- hexagonal barium magnesium copper phosphide (Ba2Mg2CuP3) in P63/mmc: r²SCAN cell volume V 390.9 Å³, number of formula units Z 2